Crystal & Space group & Method & Result \\
\hline
tellurite (TeO$_2$) & - & HSE06+D3 & unit-cell volume 359.8 Å³; number of formula units Z 8; volume per atom 14.99 Å³ \\
In$_2$GaAlP$_4$ & #8 & PBEsol & cell volume 362.8 Å³; number of formula units Z 2 \\
ZnTiO$_3$ & #36 & HSE06 & volume of the conventional unit cell (20 atoms) 210.7 Å³ \\
Ga$_3$P$_2$As & #156 & SevenNet-l3i5 (machine-learned potential) & volume of the unit cell (6 atoms) 130.2 Å³ \\
Sr$_2$ZnPAs & #36 & BLYP & unit cell volume 562.9 Å³; number of atoms in the cell 20 \\
Fe2AlSb & P4mm & r2SCAN+rVV10 & unit cell volume 127.0 Å³; number of formula units Z 2 \\
Sr(OH)$_2$ & #62 & r2SCAN+rVV10 & unit cell volume 227.6 Å³; number of atoms in the cell 20 \\
MnCu$_3$Te$_4$ & #215 & LDA & unit-cell volume (Z = 1) 182.3 Å³ \\
SrCu$_2$O$_2$ & #141 & PBEsol & unit cell volume (20 atoms) 287.2 Å³; volume per atom 14.36 Å³ \\
CsLiIrF$_6$ & #149 & r²SCAN & unit cell volume 160.5 Å³; number of atoms in the cell 9; volume per atom 17.83 Å³ \\
K$_2$Ni$_2$HfSe$_4$ & #2 & r²SCAN & volume of the unit cell (9 atoms) 204.8 Å³; volume per atom 22.76 Å³ \\
zinc-blende GaAs & F-43m & revPBE & unit-cell volume 195.7 Å³; number of atoms in the cell 8 \\
HfGeO$_4$ & #119 & MACE-MPA-0 (machine-learned potential) & cell volume (Z = 2) 151.4 Å³; volume per atom 12.61 Å³ \\
RbK5Cl6 & C2/m & PBEsol & conventional cell volume 750.0 Å³; number of atoms in the cell 24; volume per atom 31.25 Å³ \\
monoclinic ZrO2 & P21/c & PET-OMat-S (machine-learned potential) & volume of the conventional unit cell (12 atoms) 144.4 Å³; volume per atom 12.04 Å³ \\
AuCoO3 & Cmcm & PBE+U & cell volume V 240.4 Å³; number of formula units Z 4 \\